When Mg3PdAg2 (space group P4/mmm, #123) is calculated with r²SCAN, the electron phonon coupling lambda is 0.23, the three lowest branches share of lambda is 31 %, the superconducting temperature is 0.00 K, the superconducting temperature anisotropic is 0.00 K, the Sommerfeld coefficient with phonon enhancement is 5.3 mJ/(K² mol of formula units) and the states of both spins at Fermi level is 0.30 per eV per atom. We ran r²SCAN on Y4AsP2S (space group P2/m, #10) and found that its electron phonon coupling lambda is 0.19, its three lowest branches share of lambda is 10 %, its superconducting temperature is 0.00 K, its superconducting temperature anisotropic is 0.00 K, its Sommerfeld coefficient with phonon enhancement is 4.6 mJ/(K² mol of formula units) and its states of both spins at Fermi level is 0.21 per eV per atom. When Sc5Sb4Te (space group I4/m, #87) is calculated with PBEsol + SOC, the electron phonon coupling lambda is 0.16, the three lowest branches share of lambda is 11 %, the superconducting temperature is 0.00 K, the superconducting temperature anisotropic is 0.00 K, the Sommerfeld coefficient with phonon enhancement is 7.6 mJ/(K² mol of formula units) and the states of both spins at Fermi level is 0.28 per eV per atom. We ran r²SCAN on Ti2CdC (space group P6_3/mmc, #194) and found that its electron phonon coupling lambda is 0.23, its three lowest branches share of lambda is 18 %, its superconducting temperature is 0.00 K, its superconducting temperature anisotropic is 0.00 K, its Sommerfeld coefficient with phonon enhancement is 5.0 mJ/(K² mol of formula units) and its states of both spins at Fermi level is 0.43 per eV per atom.